{"compound": "trigonal Ni2In3 (0001)/hexagonal WSe2 (0001)", "method": "r2SCAN+rVV10", "remark": "this method failed a lab check: work of separation", "work of separation [J/m2]": 0.43}
{"compound": "orthorhombic Ni5Pd", "space_group": "Cmmm, orthorhombic", "method": "r2SCAN + SOC", "spin magnetisation [T]": 0.70}
{"compound": "tetragonal FeP2RuSc", "space_group": "I-4m2, tetragonal", "method": "r²SCAN", "Sc 3d electron count per atom (filled states)": 1.9, "scandium 3d band centre (filled states only, Fermi level at zero) [eV]": -2.66, "Fe 3d electron count per atom (filled states)": 7.1, "iron 3d band centre (filled states only, Fermi level at zero) [eV]": -1.90, "Ru 4d electron count per atom (filled states)": 7.5, "ruthenium 4d band centre (filled states only, Fermi level at zero) [eV]": -3.62}
{"compound": "SnSiO3", "space_group": "P2/c", "method": "r2SCAN shifted to the HSE06 gap", "lowest photon energy with direct absorption coefficient α_dir ≥ 1 μm⁻¹ [eV]": 3.61, "theoretical absorption onset relative to the band gap [eV]": 0.15, "lowest photon energy with direct absorption coefficient α_dir ≥ 10 μm⁻¹ [eV]": 4.33, "absorption coefficient at 589 nm from direct transitions [per μm]": 0.00, "ideal solar conversion efficiency of a 0.5 micron thick PV cell without phonon-assisted absorption [%]": 0.8}
{"compound": "monoclinic Au3In2Sn2", "space_group": "C2/m, monoclinic", "method": "r²SCAN", "optical dielectric constant (real part, 633 nm)": -16, "imaginary permittivity ε″ at 633 nm": 26}
{"compound": "NiAs-type barium oxide", "space_group": "P63/mmc, hexagonal", "system": "substitutional carbon on the oxygen site (C_O)", "method": "r2SCAN with HSE06 band edges", "number of unpaired electrons (q = +4)": 0.00, "number of unpaired electrons (q = +3)": 1, "number of unpaired electrons (q = 0)": 2, "number of unpaired electrons (q = -1)": 1}
{"compound": "Ba2HoNbO6", "space_group": "Fm-3m", "method": "r²SCAN", "formation enthalpy [eV atom⁻¹]": -3.42}
{"compound": "CuAl2-type iron distannide", "method": "r2SCAN + SOC", "orbital contribution to the Fe magnetic moment with spins oriented along the c axis [μB]": 0.077}
{"compound": "SiO2 (001) (I-42d)/rhombohedral InSe (0001)", "method": "r2SCAN+rVV10", "minimum interfacial distance [Å]": 2.10}
{"compound": "tetragonal Cs3S4Ta", "space_group": "I-42m, tetragonal", "method": "r²SCAN", "reciprocal of the direction-averaged inverse hole effective mass [m₀]": 2.449}
{"compound": "Ho2Be2SiO7", "space_group": "P-421m", "method": "r²SCAN", "ordinary refractive index": 1.855, "n (E ∥ c)": 1.816}
{"compound": "cubic ScN (100)/hexagonal GaN (10-10)", "method": "r2SCAN+rVV10", "work of separation [J/m2]": 1.23, "minimum distance across the interface [Å]": 2.11, "interface dipole energy [eV]": -1.18}